Computed values

compound & space group & theory & bulk modulus [GPa] \\
\hline
La₂Pt₆Ga & C2/m & DFT (r2SCAN) & 154 \\
In₃BP₄ & P-4m2 & DFT (PBEsol) & 79 \\
La₈As₄P₃S & R-3m & r²SCAN+rVV10 & 76 \\
Ba₃As₄ & Fdd2 & r²SCAN+rVV10 & 37 \\
BaYNiS₃ & Cmcm & DFT (r2SCAN) & 58 \\
HoPdZn & P-62m & DFT (r2SCAN) & 100 \\
Sr₂RuAuN & P4/mmm & DFT (r2SCAN) & 76 \\
Y₄Rh₂CuGa & P4/mmm & DFT (r2SCAN) & 93 \\
CaZr3N4 & P63/mmc & DFT (r2SCAN) & 211 \\
BaLa₂Ni₉ & R-3m & DFT (r2SCAN) & 112 \\
Sr2O(CN2) & Pnma & DFT (r2SCAN) & 57 \\
Ti₂Ga & Cmcm & DFT (r2SCAN) & 114 \\
Ba₃Pd₂Zn₄ & C2/m & DFT (r2SCAN) & 39 \\
Ta₂NiSe₄S₂ & C2/m & r²SCAN+rVV10 & 45 \\
Hf₆InN & R-3 & DFT (r2SCAN) & 131 \\
V₄Mo₃Pt & P4/mmm & DFT (r2SCAN) & 244 \\